First-principles data

Task: estimate the MACE-MPA-0 (machine-learned potential) result for hexagonal CuSe.
Answer: unit-cell volume (12 atoms) 247.0 Å³

Task: estimate the DFT (r2SCAN) result for Ba2Mg4Ge3Bi (space group P-4m2).
Answer: unit-cell volume 263.7 Å³ and number of atoms in the cell 10

Q: What does r2SCAN+U give for Ag2FeO4 (space group Fddd)?
A: The unit-cell volume (56 atoms) is 740.9 Å³.

Q: What does DFT (PBEsol) give for MoSi2-type AlAu2 (space group I4/mmm)?
A: The unit-cell volume (Z = 2) is 96.59 Å³.

Task: estimate the r2SCAN+rVV10 result for Al7 O48 Si16 Tl1 (space group P1, No. 1).
Answer: unit-cell volume 886.3 Å³ and number of atoms in the cell 72

Task: estimate the BLYP result for Ga1 Mn1 Si1 (space group I4/mmm, No. 139).
Answer: unit-cell volume 172.9 Å³ and number of formula units Z 4

Q: What does DFT (PBEsol) give for cubic VC?
A: The unit-cell volume (Z = 4) is 69.72 Å³.

Q: What does DFT (r2SCAN) give for Ge1 N8 Si4 Zr1 (space group Pm, No. 6)?
A: The unit-cell volume is 164.7 Å³, the number of formula units Z is 1 and the volume per atom is 11.76 Å³.

Q: What does DFT (PBE) give for Mn3RhSi (space group P21)?
A: The unit-cell volume is 259.0 Å³, the number of atoms in the cell is 20 and the volume per atom is 12.95 Å³.

Task: estimate the DFT (r2SCAN) result for Cr1 La1 S3 (space group Pnma, No. 62).
Answer: unit-cell volume 411.2 Å³, number of formula units Z 4 and volume per atom 20.56 Å³

Task: estimate the PET-OMat (a learned potential that was trained on PBE), at its own relaxed structure and not DFT's result for Al1 Sc2 (space group P63/mmc, No. 194).
Answer: unit-cell volume 127.9 Å³, number of atoms in the cell 6 and volume per atom 21.32 Å³

Task: estimate the r2SCAN+rVV10 result for Ag2CdSiTe2Se2 (space group C2).
Answer: unit-cell volume (16 atoms) 446.2 Å³

Task: estimate the r2SCAN+U result for Cr1 Li4 Mn3 O16 P4 (space group Pm, No. 6).
Answer: unit-cell volume 300.7 Å³ and number of formula units Z 1

Task: estimate the DFT (PBEsol) result for Ir1 Si2 Y2 (space group P4/mbm, No. 127).
Answer: unit-cell volume 184.4 Å³ and number of formula units Z 2

Task: estimate the r2SCAN+rVV10 result for As2 Se1 Y2 Zn1 (space group R3m, No. 160).
Answer: unit-cell volume (hexagonal axes, Z = 3) 448.4 Å³ and volume per atom 24.91 Å³

Task: estimate the r2SCAN+rVV10 result for SrPd2Al3 (space group P6/mmm).
Answer: unit-cell volume (6 atoms) 112.0 Å³

Task: estimate the DFT (r2SCAN) result for Cd1 Cs1 Se3 Y1 (space group Cmcm, No. 63).
Answer: unit-cell volume (24 atoms) 770.2 Å³ and volume per atom 32.09 Å³

Q: What does optB86b-vdW give for Sn1 Te4 Zr1 (space group Cmc21, No. 36)?
A: The unit-cell volume (24 atoms) is 756.5 Å³.

Q: What does DFT (PBEsol) give for Cu6 Ir1 Pt1 (space group P-6m2, No. 187)?
A: The unit-cell volume (Z = 1) is 98.02 Å³ and the volume per atom is 12.25 Å³.

Task: estimate the DFT (PBEsol) result for Be2 Cd5 S8 Zn1 (space group C2, No. 5).
Answer: unit-cell volume 668.0 Å³ and number of atoms in the cell 32

Q: What does DFT-LDA give for As3 Ga3 In1 Sb1 (space group Cm, No. 8)?
A: The unit-cell volume is 403.4 Å³ and the number of formula units Z is 2.

Task: estimate the DFT (r2SCAN) result for Tm3 Zr1 (space group P21/m, No. 11).
Answer: unit-cell volume (8 atoms) 227.1 Å³

Task: estimate the r2SCAN+rVV10 result for Se5 Te1 Tl3 Tm1 (space group Cm, No. 8).
Answer: unit-cell volume (20 atoms) 566.8 Å³ and volume per atom 28.34 Å³

Q: What does MACE-MPA-0 (machine-learned potential) give for ordered Pd3Te1.5Se0.5 (space group R3, No. 146)?
A: The unit-cell volume (hexagonal axes) is 635.4 Å³ and the number of atoms in the cell is 30.

Q: What does DFT (r2SCAN) give for W5PtC4 (space group P-6m2)?
A: The unit-cell volume (10 atoms) is 115.1 Å³ and the volume per atom is 11.51 Å³.

Q: What does DFT (r2SCAN) give for Ba3 La1 (space group Fm-3m, No. 225)?
A: The unit-cell volume is 884.0 Å³ and the number of atoms in the cell is 16.

Q: What does DFT (r2SCAN) give for Se1 Sn3 Te2 (space group P-3m1, No. 164)?
A: The unit-cell volume (6 atoms) is 183.3 Å³.

Q: What does DFT (r2SCAN) give for Ge6 K1 N10 Si2 Te4 Zr30 (space group P2/m, No. 10)?
A: The unit-cell volume is 1006 Å³ and the number of formula units Z is 1.

Task: estimate the RPBE result for Li2CaGeO4 (space group I-42m).
Answer: unit-cell volume (Z = 2) 188.6 Å³ and volume per atom 11.79 Å³

Task: estimate the hybrid DFT (HSE06) result for Be1 Cd1 Se2 (space group I-42d, No. 122).
Answer: unit-cell volume (Z = 4) 354.6 Å³

Q: What does hybrid DFT (HSE06) give for Li2SrSn (space group P63mc)?
A: The unit-cell volume (8 atoms) is 219.2 Å³.

Task: estimate the DFT (r2SCAN) result for Ge1 Si1 (space group Cm, No. 8).
Answer: unit-cell volume 343.2 Å³, number of formula units Z 8 and volume per atom 21.45 Å³